DFT results

Q: What does r2SCAN + spin-orbit coupling give for hydrogen sulfide in Pbcm?
A: The r2SCAN band gap with spin-orbit coupling is 4.82 eV.